{"formula": "Pd4PtAg4", "sg": "I4/mmm", "case": "-2% uniaxial strain along [001]", "xc": "EAM (force field)", "volume [Å3/atom]": 15.5}
{"formula": "γ′-tetrairon nitride", "xc": "r²SCAN", "ρ_calc [g/cm³]": 7.24, "lab value": "density 7.21 g/cm³ (roaldite, γ')"}
{"formula": "YPtZn", "sg": "P-62m", "xc": "r²SCAN", "absorption cross section per unit volume of a small sphere in water from 400 to 700 nm [μm²/μm³]": 21, "absorption cross section per unit volume of a small sphere in water from 700 to 1350 nm [μm²/μm³]": 5.7}
{"formula": "Rb2MgH4", "sg": "Pnma", "case": "(210) surface", "xc": "r²SCAN", "surface energy [J/m²]": 0.22}
{"formula": "ordered Ti0.5Zr0.5TaN2", "sg": "Pmm2", "xc": "MACE-MPA-0 (machine-learned potential)", "softest optical mode frequency at q = 0 (negative if unstable) [1/cm]": 112.9}
{"formula": "C6H17AsN2O5", "sg": "P-1", "xc": "r²SCAN+rVV10", "C 2p electron count per atom (filled states)": 3.0, "barycentre of the filled part of the C 2p band referenced to the valence band edge E_v [eV]": -5.12, "H 1s electron count per atom (filled states)": 0.6, "barycentre of the filled part of the H 1s band referenced to the valence band edge E_v [eV]": -5.73, "As 4s electron count per atom (filled states)": 0.5, "barycentre of the filled part of the As 4s band referenced to the valence band edge E_v [eV]": -9.23}
{"formula": "zinc sulfide", "sg": "P6_3mc", "case": "ε_biax = +2% in the (0001) plane", "xc": "GGA-PBEsol", "softest optical mode frequency at q = 0 (negative if unstable) [1/cm]": 17.85, "one-third of the trace of the high-frequency dielectric tensor": 6.113, "n_avg (long-wavelength limit, mean over directions)": 2.472, "optical anisotropy Δn (n_e − n_o)": -0.032, "lab value": "unstrained ZnS (cubic, F-43m): electronic permittivity 5.13; unstrained ZnS (phase not stated): refractive index 2.36 (optical region); unstrained ZnS (wurtzite, P63mc): size of the birefringence 0.004 (single crystal, at 1400 nm)"}
{"formula": "Rb2Bi2USe6", "sg": "C2/m", "xc": "r²SCAN+rVV10", "average volume of rubidium atoms by Bader partitioning [Å^3]": 29.5, "average volume of bismuth atoms by Bader partitioning [Å^3]": 23.8, "average volume of uranium atoms by Bader partitioning [Å^3]": 21.1, "average volume of selenium atoms by Bader partitioning [Å^3]": 38.0}
{"formula": "YGe(001) [Cmcm] on top of MgGeP2(110) [I-42d]", "xc": "r²SCAN+rVV10", "remark": "this method failed a lab check: work of separation", "work of interfacial separation [J/m²]": 1.53}
{"formula": "V6CrRh", "sg": "Cmmm", "xc": "r²SCAN", "mean atoms-in-molecules (AIM) charge on V [e]": 0.38, "mean atoms-in-molecules (AIM) charge on Cr [e]": -0.44, "mean atoms-in-molecules (AIM) charge on Rh [e]": -1.84}
{"formula": "Sr2MgSb2", "sg": "Cmc2_1", "case": "missing antimony atom (v_Sb), 4a position with (x, y, z) = (0, 0.44, 0.79)", "xc": "HSE", "(+2/+1) thermodynamic transition level above the valence band edge [eV]": 0.51, "(+2/+1) thermodynamic transition level below the conduction band edge [eV]": 0.86, "(+1/0) thermodynamic transition level above the valence band edge [eV]": 1.34, "(+1/0) thermodynamic transition level below the conduction band edge [eV]": 0.02}
{"formula": "LaYAc2O6", "sg": "P21/c", "xc": "r²SCAN", "electric field gradient V_zz at La [×10²¹ V/m²]": 8.07, "(V_xx − V_yy)/V_zz at the La site": 0.37, "absolute value of eQV_zz/h at the lanthanum nucleus [MHz]": 40.2, "highest La NQR frequency [MHz]": 8.50, "electric field gradient V_zz at Y [×10²¹ V/m²]": -3.70, "(V_xx − V_yy)/V_zz at the Y site": 0.94}
{"formula": "KInPuCl5", "sg": "P-1", "xc": "r²SCAN+rVV10", "m_e* (DOS) [m₀]": 11, "effective DOS N_c (T = 300 K) [cm^-3]": 8.7e+20, "separation between the lowest conduction band and the next one of the same spin [eV]": 0.05, "ΔE from CBM to opposite-spin CBM [eV]": 1.61, "density-of-states mass m_d* for holes [m₀]": 19, "300 K effective density of valence-band states N_V [cm^-3]": 2.1e+21}
{"formula": "YZn3As3", "sg": "P6_3/mmc", "xc": "r²SCAN", "average volume of yttrium atoms by Bader partitioning [Å^3]": 15.6, "average volume of zinc atoms by Bader partitioning [Å^3]": 15.6, "average volume of arsenic atoms by Bader partitioning [Å^3]": 28.9}
{"formula": "LaRu2Ge2", "sg": "I4/mmm", "xc": "r²SCAN", "shear modulus μ [GPa]": 65.8, "modulus of elasticity in tension [GPa]": 168, "Poisson's ratio": 0.27, "ρ_calc [g/cm³]": 8.58, "bulk modulus [GPa]": 122, "Ranganathan–Ostoja-Starzewski anisotropy index": 0.22}
{"formula": "Pt15Zn4Sb", "sg": "P4/mmm", "xc": "r²SCAN", "first-neighbor distance r(Pt–Zn) [angstrom]": 2.73, "nearest-neighbour Pt–Pt distance [angstrom]": 2.75, "first-neighbor distance r(Pt–Sb) [angstrom]": 2.77}
{"formula": "Cu2SiS3", "sg": "Fdd2", "xc": "r²SCAN", "mean on-site interatomic force constant (IFC) for Cu [N/m]": 67, "mean on-site interatomic force constant (IFC) for Si [N/m]": 262, "mean on-site interatomic force constant (IFC) for S [N/m]": 178}
{"formula": "Ti2Ta2Mo", "sg": "P-1", "xc": "HSE12s", "volume [Å3/atom]": 17.1}
{"formula": "TbBS3", "sg": "Pna21", "case": "at 300 K", "xc": "r²SCAN", "frequency at 50% cumulative lattice thermal conductivity [1/cm]": 42, "frequency at 90% cumulative lattice thermal conductivity [1/cm]": 80}
{"formula": "AuS2Cl", "sg": "C222_1", "xc": "r²SCAN+D3(BJ)", "remark": "without LO-TO splitting", "top zone-centre optical mode [1/cm]": 649}
{"formula": "Sc2NbAlB8", "sg": "P6/mmm", "xc": "r²SCAN", "ρ_calc [g/cm³]": 4.38, "formation energy ΔE_cp relative to the most competing phases [meV atom⁻¹]": 44, "E_coh per atom [eV per atom]": 6.34, "electronic DOS g(E_F) [per eV per atom]": 0.18}
{"formula": "ullmannite-type PdSbS", "sg": "P2_13", "xc": "r²SCAN", "Pd RMS displacement per axis at 298 K [angstrom]": 0.084, "Sb RMS displacement per axis at 298 K [angstrom]": 0.084, "S RMS displacement per axis at 298 K [angstrom]": 0.091}
{"formula": "hexagonal zinc telluride", "sg": "P6_3mc", "xc": "r²SCAN+rVV10 and r²SCAN", "vibrational frequency with the highest IR intensity [1/cm]": 182, "absolute infrared intensity of the most intense band [km/mol]": 165, "IR intensity summed over all modes [km/mol]": 258, "largest ω_LO among the polar modes [1/cm]": 209, "lab value": "ZnTe (F-43m): zone-centre LO phonon 26 meV"}
{"formula": "Tb4HfAl15", "sg": "R-3m", "xc": "r²SCAN", "interband contribution to ε_2 at 3 eV": 22, "interband contribution to ε_2 at 5 eV": 8.7}